DFT results

formula; symmetry; functional; remark; result
EuAg4Sn; F-43m, no. 216; r2SCAN meta-GGA; -; "cell volume V 504.7 Å³; number of atoms in the cell 24"
CuMg2AlTe4; Pc; r2SCAN+rVV10; -; "volume of the unit cell 481.9 Å³; number of formula units Z 2"
MgF2; P-6m2; r2SCAN meta-GGA; -; volume of the conventional unit cell (3 atoms) 38.70 Å³
LiCeBr4F; I-4; r2SCAN+rVV10; -; "unit-cell volume (14 atoms) 401.9 Å³; volume per atom 28.71 Å³"
Zr3Ir; I-42m, no. 121; r2SCAN meta-GGA; -; "unit cell volume 663.8 Å³; number of formula units Z 8"
CrGeSeTe; R3m, no. 160; DFT (PBEsol); -; unit cell volume (hexagonal axes, Z = 3) 259.5 Å³
CuYSe2; P3m1, no. 156; PET-OMat-S (machine-learned potential); doubtful: it relaxed to a cell whose proportions differ from the given one's by over 8%; unit cell volume (Z = 1) 118.1 Å³
GaSbBP3; P3m1, no. 156; PBE+D3; -; cell volume (Z = 1) 117.8 Å³
W3TeSe5; R3m, no. 160; r2SCAN+rVV10; -; conventional cell volume (hexagonal axes, 27 atoms) 578.9 Å³
BaSr3Pd4Ag2; C2, no. 5; r2SCAN meta-GGA; -; "volume of the conventional unit cell 500.6 Å³; number of formula units Z 2"
LiY2CuSn2; P3m1, no. 156; r2SCAN meta-GGA; -; "unit cell volume 133.6 Å³; number of formula units Z 1"
TlBiS2; R-3m; DFT (PBEsol); -; "unit cell volume (hexagonal axes, Z = 3) 313.7 Å³; volume per atom 26.14 Å³"